Simulation summary

NaCrMn3O8 in P-1, triclinic by PBEsol -> unit cell volume (13 atoms) 158.8 Å³, volume per atom 12.22 Å³
MgS in P6_3mc, hexagonal by PBEsol -> unit cell volume 180.3 Å³, number of atoms in the cell 8, volume per atom 22.54 Å³
Cu2NiSe3 in P-6m2, hexagonal by PBE -> unit cell volume (12 atoms) 239.1 Å³
TeMoO6 in P4/mmm, tetragonal by PBE -> conventional cell volume (Z = 1) 111.8 Å³, volume per atom 13.97 Å³
TaSi2C3 in P3m1, trigonal by PBE -> conventional cell volume (Z = 2) 141.4 Å³
HgZnSiSe4 in I-4, tetragonal by PET-OMAD-S (machine-learned potential) -> unit-cell volume (14 atoms) 352.8 Å³
Ca5LaGa6 in Cmmm by r2SCAN -> volume of the conventional unit cell 595.2 Å³, number of atoms in the cell 24
LaCuOTe in P4/nmm, tetragonal by MS2 -> volume of the conventional unit cell 159.0 Å³, number of atoms in the cell 8